Compound, Space group, Case, experimental value, Method, Remark, Result
MgNiPd2, P4/mmm, -, -, r2SCAN, -, cell volume per atom 14.0 Å³ per atom
Hf3ZrRu4, Pmmm, "neutral Zr-on-Ru antisite (next to 4 Hf and 4 Zr), 32-atom cell", -, r2SCAN, -, DOS within ~0.4 eV of EF 0.407 states/eV per atom
Sr3As2, P-3m1, -, -, N12, -, B0 34 GPa
Ni4Pt2Ge, P1, -, -, r2SCAN, -, Pt-projected spin moment magnitude from a calculation with spin-orbit coupling 0.15 μ_B; spin contribution to the total magnetic moment with SOC 2.29 μB per formula unit
Cu2CdGeS4(110) deposited on RuAs2(010), -, -, -, r²SCAN+rVV10 with HSE06 band edges, -, Ev(Cu2CdGeS4) - Ev(RuAs2) -0.0533 eV; Ec(Cu2CdGeS4) - Ec(RuAs2) 0.646 eV
LaYCo2, Pmc21, -, -, r2SCAN, -, "plasma frequency 1.36 eV; rms band velocity at the Fermi level 1.96 ×10⁵ m/s; resistivity–mean free path product (ρλ) 58.3 ×10⁻¹⁶ Ω m²; ħω_p,min 1.23 eV; largest principal plasma frequency 1.58 eV; ρ × λ (best axis) 45.2 ×10⁻¹⁶ Ω m²"
Rb3AuI4, Cmmm, -, -, HSE06, -, calculated Eg (direct) 3.692 eV
Ba3ZrTi2O9, P-3m1, -, -, HSE06, -, electronic contribution to the dielectric constant 4.96; refractive index (RI) 2.23; double refraction 0.003; sub-bandgap reflectance 0.145; αel 27.3 Å³ per formula unit
RhPt7, Fm-3m, -, -, r2SCAN, -, plasma frequency 7.41 eV; rms band velocity at the Fermi level 4.71 ×10⁵ m/s; resistivity–mean free path product (ρλ) 4.84 ×10⁻¹⁶ Ω m²; current spin polarization 0.0 %
TiVO4, Pmma, "(110) face, 7.9 Å slab", -, WC, -, DOS within ~0.2 eV of EF 0.281 states/eV per atom; spin polarization near EF 76.01 %; maximum site-projected spin moment 1.239 μ_B
Rb3KMg2Pb2, Pm, -, -, PET-OMAD-S (machine-learned potential), without LO-TO splitting, highest phonon wavenumber at q = 0 (without LO–TO splitting) 278 1/cm
LiEuP4O12, C2/c, at 600 K, -, r2SCAN, -, heat-carrier mean free path (median) 12 nm; median velocity of the phonons responsible for heat conduction 2.8 km s⁻¹; median τph (heat carriers) 3.7 ps
HfV2Mn3, P4/mmm, -, -, r2SCAN, -, "normalized volume derivative of the magnetic moment, (V/M)(dM/dV) 1.42"
beta-Si3N4, -, (10-10) face, Si3N4 (phase not stated): mean surface energy 1.8 J/m² (clean powder), r2SCAN, may be polar, surface formation energy 2.62 J/m2
Tl2PdTe2, Pbam, -, -, r²SCAN+rVV10, -, B0 34 GPa
YBO2Te, Cmc21, -, -, r²SCAN shifted to the HSE06 gap, -, calculated absorption threshold measured from the band-gap energy 0.75 eV; optical absorption edge at 10 μm⁻¹ (direct transitions only) 3.25 eV; 589 nm absorption coefficient due to k-conserving transitions 0.00 per μm; ideal solar cell efficiency for a 0.5 μm thick absorber with direct absorption only 4.7 %